| Compound | Space group | Theory | Remark | Result |
|---|---|---|---|---|
| Ac₃SiTe₂ | Fddd | r²SCAN+rVV10 | - | conventional cell volume 3511 Å³; number of atoms in the cell 96 |
| Hf₄Ni₂Ga₅ | P2/m | r2SCAN meta-GGA | - | conventional cell volume 184.8 Å³; number of formula units Z 1 |
| HfNb₆C₂N₅ | Imm2 | r2SCAN meta-GGA | - | conventional cell volume 309.8 Å³; number of atoms in the cell 28; volume per atom 11.06 Å³ |
| Mn2Au4Pd3 | C2/m | DFT (PBEsol) | not the ground state | conventional cell volume (18 atoms) 278.4 Å³ |
| Ni₄Pd₃Al | Fmmm | EAM (force field) | - | conventional cell volume (Z = 4) 426.2 Å³ |
| ordered Hg₀.₅Zn₀.₅Te | I4̄2d | r²SCAN+rVV10 | - | conventional cell volume 499.8 Å³; number of atoms in the cell 16 |
| rocksalt lanthanum monotelluride | Fm3̄m | MACE-MPA-0 (machine-learned potential) | - | conventional cell volume (Z = 4) 272.8 Å³ |
| Na₃LiTe₂ | P4̄m2 | DFT (PBEsol) | - | conventional cell volume 177.7 Å³; number of formula units Z 1 |
| YBiO₂Se | Cmcm | DFT (PBEsol) | - | conventional cell volume 351.8 Å³; number of formula units Z 4 |
| OsHBr₂Cl₄ | C2/m | HSE06+D3 | - | conventional cell volume (16 atoms) 432.9 Å³ |
| Cs₂HfSe₃ | Cmcm | AM05 | - | conventional cell volume (Z = 4) 890.0 Å³ |
| RuCu₂Al | Fm3̄m | r2SCAN meta-GGA | - | conventional cell volume (16 atoms) 202.4 Å³; volume per atom 12.65 Å³ |
| TaTiAl6 | Cmmm | PET-OMAD-S (machine-learned potential) | - | conventional cell volume 249.3 Å³; number of formula units Z 2 |
| RbSnSb | R3m | DFT (PBEsol) | - | conventional cell volume (hexagonal axes, 9 atoms) 342.3 Å³ |
| Lu₂RhCuGe₄ | Amm2 | r2SCAN meta-GGA | - | conventional cell volume 289.9 Å³; number of formula units Z 2 |
| Ca₃As₂P | P6̄2m | r²SCAN+rVV10 | - | conventional cell volume 303.0 Å³; number of formula units Z 2 |
| niobium arsenide | I4₁md | SevenNet-0 (machine-learned potential) | - | conventional cell volume (8 atoms) 143.9 Å³; volume per atom 17.99 Å³ |
| CuGaAl2O5 | P21/m | r2SCAN meta-GGA | - | conventional cell volume (Z = 8) 715.0 Å³ |
| Fr₂CsH₃ | I4/mmm | DFT (PBEsol) | - | conventional cell volume (Z = 2) 379.4 Å³; volume per atom 31.62 Å³ |
| Cu₃TaSe₃S | R3m | r2SCAN meta-GGA | - | conventional cell volume (hexagonal axes) 533.3 Å³; number of formula units Z 3; volume per atom 22.22 Å³ |
| orthorhombic CaTiO3 | Pnma | r2SCAN meta-GGA | - | conventional cell volume (20 atoms) 222.8 Å³; volume per atom 11.14 Å³ |
| LiBaScP₂ | I4̄m2 | DFT (PBEsol) | - | conventional cell volume 226.6 Å³; number of atoms in the cell 10; volume per atom 22.66 Å³ |
| C₂₀H₁₄N₂O₂ | P2₁/c | r²SCAN+rVV10 | - | conventional cell volume 725.8 Å³; number of atoms in the cell 76 |
| ZrTiNbN₃ | I4mm | HSE06 hybrid DFT | - | conventional cell volume (12 atoms) 128.3 Å³; volume per atom 10.69 Å³ |